La2Zr2O7 (space group C2/m), interstitial La by r2SCAN with HSE06 band edges (remark: further charges may be stable) => PL FWHM (300 K, hole capture, initial charge +2) 0.55 eV
tetragonal Ti₂Nb₂CN₃ (space group P4mm), (110) surface plane, t_film = 6.5 Å by N12 (remark: doubtful: it includes the strain energy of another functional's geometry) => surface energy σ 1.38 J/m2